CrMn₂Pt [P4/mmm] | optB88-vdW (remark: doubtful) | total spin moment 2.07 μB/formula unit
CdO₂Sr [P4/mmm] | DFT (r2SCAN) | total spin moment 0.00 μB/formula unit
CrNiRh [Amm2] | DFT (r2SCAN) | total spin moment 0.00 μB/formula unit
Rb2VF2Br4 [I4/mmm] | PBEsol+SOC (remark: other calculations of this phase find no net moment) | total spin moment 1.00 μB/formula unit
AsP₃Y₄ [R-3m] | DFT (r2SCAN) | total spin moment 0.00 μB/formula unit
Cl₅CrTl₃ [I4/mcm] | r²SCAN+U+rVV10 | total spin moment 0.00 μB/formula unit
Li₄O₄Rh [I4/m] | hybrid DFT (HSE06) (remark: another spin order may be lower) | total spin moment 3.00 μB/formula unit
Mo₄Ta₂V₃ [C2/m] | DFT (r2SCAN) | total spin moment 0.00 μB/formula unit